Computed values

K2MnSe2 (#72), (010)-oriented surface
functional: r2SCAN meta-GGA
surface energy: 0.21 J/m2

defect chalcopyrite Al2CdSe4
functional: r2SCAN+rVV10
vibrational free energy (50 K): 34 meV/atom
vibrational free energy (100 K): 30 meV/atom
vibrational free energy (200 K): 10 meV/atom
vibrational free energy (298 K): -21 meV/atom
vibrational free energy (600 K): -156 meV/atom
vibrational free energy (1000 K): -393 meV/atom

A15 PdV3 (#223), point defect In_V, 1 out of 24
functional: optB88-vdW
density of states within about 0.4 eV of the Fermi level: 1.271 states/eV per atom

In5Se (#12)
functional: r2SCAN meta-GGA
volume: 27.6 Å³/atom

Mg2MoO6W (#1)
functional: r2SCAN+U
density: 6.39 g/cm³
energy above competing phases: 59 meV/atom

AsBa2CdP (#36)
functional: r2SCAN+rVV10
field gradient Vzz (P): -5.42 ×10²¹ V/m²
field gradient's asymmetry (P): 0.75

cubic HfN (100)/cubic CdTe (110)
functional: r2SCAN+rVV10
shortest distance across: 2.89 Å
interface dipole: -2.68 eV

2H-CSi, point defect Au_Si
functional: r2SCAN, against HSE06's band edges
defect's donor level, below the conduction-band bottom: 2.44 eV
defect's acceptor level, above the valence-band top: 1.70 eV
defect's deepest level, from the nearer band edge: 1.46 eV

CdN8Na4U3 (#166), point defect N_i, reservoirs: phases into which the host would decompose
functional: r2SCAN with HSE06 band edges
formation energy with Fermi level at valence band top (charge -1): 2.64 eV
formation energy with Fermi level at valence band top (charge -3): 8.08 eV

CrOs3Ti2 (#164)
functional: r2SCAN meta-GGA
volume: 14.2 Å³/atom

GeSe3Si (#12)
functional: r2SCAN+rVV10
mean Bader charge (Ge): 0.70 e
mean Bader charge (Si): 2.13 e
mean Bader charge (Se): -0.94 e

tetragonal HfH2 (101)/cubic SrN2O6 (100)
functional: r2SCAN+rVV10
shortest distance across: 1.80 Å
interface dipole: -1.34 eV

α-quartz O2Si (#154), point defect Pt_Si
functional: HSE06 hybrid DFT
emission width at 300 K (electron capture at charge 0): 0.77 eV

SSc4Se5 (#12)
functional: r2SCAN meta-GGA
vibrational free energy (50 K): 31 meV/atom
vibrational free energy (100 K): 27 meV/atom
vibrational free energy (200 K): 8 meV/atom
vibrational free energy (298 K): -21 meV/atom
vibrational free energy (600 K): -155 meV/atom
vibrational free energy (1000 K): -391 meV/atom

GePrSi (#74)
functional: r2SCAN meta-GGA
width of the hyperbolic range of photon energy: 0.00 eV
chroma C*: 4
lightness L*: 81
redness a*: 1
yellowness b*: 4
least plasma energy over polarisations: 4.28 eV

Ge2MgTh (#139)
functional: r2SCAN meta-GGA
theoretical band gap with spin-orbit coupling: 0.00 eV

Ru3AlGe2 (Cmmm)
functional: r2SCAN meta-GGA
unscreened plasma energy of free electrons: 5.97 eV
least unscreened plasma energy over polarisations: 5.23 eV
lowest plasmon: 22.69 eV
sunlight absorbed by an opaque piece: 45 %
daylight through a 10 nm film: 32 %
width of hyperbolic range: 0.00 eV

CaCr2Se4 (#10)
functional: r2SCAN meta-GGA
remark: without LO-TO splitting
highest zone-center phonon frequency: 280 cm-1

Pt3RhSn4Sr2 (#115)
functional: r2SCAN meta-GGA
electrons per atom (filled shells, Rh 4d): 8.6
band centre from the Fermi level (filled shells, Rh 4d): -2.23 eV
electrons per atom (filled shells, Pt 5d): 9.1
band centre from the Fermi level (filled shells, Pt 5d): -3.53 eV
electrons per atom (filled shells, Sn 5s): 1.5
band centre from the Fermi level (filled shells, Sn 5s): -7.80 eV

Mg2HgZnS4 (I-42m), temperature: 300, mass of: Hg, mass: 24.3
functional: Boltzmann equation in r2SCAN+rVV10, with Hg's mass set to 24.3
mean lattice thermal conductivity at 300 K by the Boltzmann equation in r2SCAN, with one element's mass changed: 7.65 W/(m K)
lattice thermal conductivity in its best direction at 300 K by the Boltzmann equation in r2SCAN, with one element's mass changed: 8.02 W/(m K)
lattice thermal conductivity in its worst direction at 300 K by the Boltzmann equation in r2SCAN, with one element's mass changed: 6.91 W/(m K)
ratio of the best direction's lattice thermal conductivity to the worst's at 300 K by the Boltzmann equation in r2SCAN, with one element's mass changed: 1.16
mean lattice thermal conductivity with one isotope of each element at 300 K by the Boltzmann equation in r2SCAN, with one element's mass changed: 7.78 W/(m K)
mean width of the phonons, as a share of their frequency, at 300 K by the Boltzmann equation in r2SCAN, with one element's mass changed: 1.73 %

BrHMnO (#12)
functional: r2SCAN+U+rVV10
Curie Weiss temperature: -9.5 K

Pb/BAs (110) Schottky contact
functional: r2SCAN with HSE06 band edges
remark: this method failed a lab check: a barrier's change between two contacts on one III–V crystal; this method failed a lab check: a barrier's change between two nitrides or other such compounds on Si or Ge
electron barrier: 1.53 eV
hole barrier: 0.231 eV

NpO6PrRb2 (#225)
functional: r2SCAN meta-GGA
remark: 4f levels left out
energy above hull: 20 meV/atom
density: 6.25 g/cm³

C16H4N2S2F6 (#2)
functional: r2SCAN+rVV10
elastic constant (C45): -1.3 GPa
elastic constant (C46): 0.7 GPa
elastic constant (C56): 1.3 GPa

AgCuAl2O4 (P-6m2), interstitial O, in the growth that favours it most
functional: r2SCAN with HSE06 band edges
formation energy with Fermi level in mid gap: 3.95 eV

PtSe (#131), one platinum and one selenium atom with their lattice sites swapped, charge: 0
functional: r2SCAN meta-GGA
energy to exchange two nearby atoms: 2.88 eV

As22Ba13Si6Sn8 (#121), point defect V_Sn
functional: r2SCAN+rVV10 with HSE06 band edges
zero phonon line (electron capture at charge -1): 0.77 eV
relaxation energy (electron capture at charge -1): 0.17 eV
mean phonon energy (electron capture at charge -1): 15 meV
lower bound on the Huang Rhys factor (electron capture at charge -1): 11.1
classical barrier to nonradiative capture (electron capture at charge -1): 0.54 eV
emission peak if radiative (electron capture at charge -1): 0.60 eV

S3VY (#62)
functional: r2SCAN meta-GGA
electron mass (along a): 2.0 m_e
electron mass (along b): 2.3 m_e
electron mass (along c): 5.0 m_e

Mg4LaY (F-43m), In substituting for Mg, 1 in 32
functional: MS1
density of states within about 0.4 eV of the Fermi level: 0.950 states/eV per atom

Ca2O5Te (#15)
functional: r2SCAN meta-GGA
shear modulus: 64.3 GPa
Young's modulus: 164 GPa
Poisson ratio: 0.27
density: 4.50 g/cm³
hydrostatic bulk modulus: 120 GPa
universal anisotropy index: 0.59

GeSi3 (#115)
functional: r2SCAN meta-GGA
vibrational free energy (50 K): 56 meV/atom
vibrational free energy (100 K): 54 meV/atom
vibrational free energy (200 K): 44 meV/atom
vibrational free energy (298 K): 26 meV/atom
vibrational free energy (600 K): -69 meV/atom
vibrational free energy (1000 K): -251 meV/atom

As2Au4Sr (#166)
functional: MACE-MPA-0 (machine-learned potential)
shear modulus (Hill average): 9.83 GPa
Young's modulus (Hill average): 27.77 GPa
elastic constant C11: 80.70 GPa
elastic constant C12: 60.50 GPa
elastic constant C13: 31.56 GPa
elastic constant C33: 75.92 GPa